DFT results

FeNi2Rh8Ru in Cm, no. 8 / PBEsol / unit-cell volume: 311.1 Å³ / number of atoms in the cell: 24
ZnSnN2 in P-6m2 / PBE+D3(BJ) / unit-cell volume: 59.56 Å³ / number of formula units Z: 1 / volume per atom: 14.89 Å³
AlB2-type magnesium diboride in P6/mmm, no. 191 / SCAN / unit-cell volume (3 atoms): 28.35 Å³
PdY in Pm-3m, no. 221 / r²SCAN / unit-cell volume: 42.80 Å³ / number of formula units Z: 1 / volume per atom: 21.40 Å³
HfTa in P4/mmm, no. 123 / MACE-MPA-0 (machine-learned potential) / unit-cell volume: 40.34 Å³ / number of formula units Z: 1 / volume per atom: 20.17 Å³
Ni8Co3Sn(PO4)8 in P1 / r2SCAN+U / unit-cell volume (52 atoms): 587.6 Å³ / volume per atom: 11.30 Å³
HgZnZr in P63mc, no. 186 / PBEsol / unit-cell volume (6 atoms): 112.3 Å³
TiV3 in P4/mmm, no. 123 / MACE-MPA-0 (machine-learned potential) / unit-cell volume: 56.17 Å³ / number of atoms in the cell: 4
GeMo4Si3 in C2/m, no. 12 / r²SCAN / unit-cell volume: 237.2 Å³ / number of formula units Z: 2
CeNa4Np3Te8 in R-3m, no. 166 / r2SCAN+rVV10 / unit-cell volume (hexagonal axes): 1578 Å³ / number of atoms in the cell: 48
Cl6HgIr in C2, no. 5 / r2SCAN+rVV10 / unit-cell volume: 398.1 Å³ / number of formula units Z: 2 / volume per atom: 24.88 Å³
RhTe2 (rhodium ditelluride) in Pnma, no. 62 / r2SCAN+rVV10 / unit-cell volume: 285.8 Å³ / number of atoms in the cell: 12